DFT results

Calculations on orthorhombic Y3RuPt2 (Cmmm, No. 65) with r²SCAN yield an unscreened intraband plasma energy of 4.58 eV, an unscreened plasma energy (minimum over polarisation directions) of 4.08 eV, a lowest plasmon excitation energy of 10.91 eV, a negative of the ratio of the real to the imaginary part of the permittivity at 633 nm of 0.41, a solar absorptivity of the opaque material of 38 % and a daylight transmittance of a 10 nm film of 36 %.
Calculations on SmTl3 (Pm-3m) with r²SCAN yield an unscreened intraband plasma energy of 6.17 eV, a lowest plasmon excitation energy of 11.02 eV, a negative of the ratio of the real to the imaginary part of the permittivity at 633 nm of 0.85, a solar absorptivity of the opaque material of 26 %, a daylight transmittance of a 10 nm film of 23 % and a mean imaginary part of the interband dielectric function from 800 to 2500 nm of 47.
Calculations on Y3PdCu2Al3 (P-62m) with r²SCAN yield an unscreened intraband plasma energy of 4.02 eV, an unscreened plasma energy (minimum over polarisation directions) of 3.69 eV, a lowest plasmon excitation energy of 14.02 eV, a negative of the ratio of the real to the imaginary part of the permittivity at 633 nm of 0.05, a solar absorptivity of the opaque material of 44 % and a daylight transmittance of a 10 nm film of 30 %.
With r²SCAN, we obtain for orthorhombic Y2NbRu2 (Immm, No. 71) an unscreened intraband plasma energy of 4.47 eV, an unscreened plasma energy (minimum over polarisation directions) of 2.95 eV, a lowest plasmon excitation energy of 13.97 eV, a negative of the ratio of the real to the imaginary part of the permittivity at 633 nm of 0.09, a solar absorptivity of the opaque material of 39 % and a daylight transmittance of a 10 nm film of 21 %.
Calculations on tetragonal Hf4In5Al (P4/m, No. 83) with r²SCAN yield an unscreened intraband plasma energy of 3.71 eV, an unscreened plasma energy (minimum over polarisation directions) of 3.09 eV, a lowest plasmon excitation energy of 13.78 eV, a solar absorptivity of the opaque material of 45 %, a daylight transmittance of a 10 nm film of 21 % and a hyperbolic window width of 0.00 eV.
With r²SCAN, we obtain for rhombohedral Au6Zn (R-3m, No. 166) an unscreened intraband plasma energy of 8.89 eV, an unscreened plasma energy (minimum over polarisation directions) of 8.55 eV, a negative of the ratio of the real to the imaginary part of the permittivity at 633 nm of 6.9, a solar absorptivity of the opaque material of 16 %, a daylight transmittance of a 10 nm film of 59 % and a hyperbolic window width of 0.00 eV.
With r²SCAN, we obtain for orthorhombic CaMgPd2In4 (Amm2, No. 38) an unscreened intraband plasma energy of 4.91 eV, an unscreened plasma energy (minimum over polarisation directions) of 4.32 eV, a lowest plasmon excitation energy of 11.59 eV, a negative of the ratio of the real to the imaginary part of the permittivity at 633 nm of 0.40, a solar absorptivity of the opaque material of 34 % and a daylight transmittance of a 10 nm film of 25 %.
With r²SCAN, we obtain for tetragonal Ba2ZnIn3Ga4 (P-4m2, No. 115) an unscreened intraband plasma energy of 4.09 eV, an unscreened plasma energy (minimum over polarisation directions) of 2.97 eV, a lowest plasmon excitation energy of 11.23 eV, a negative of the ratio of the real to the imaginary part of the permittivity at 633 nm of 0.04, a solar absorptivity of the opaque material of 39 % and a daylight transmittance of a 10 nm film of 18 %.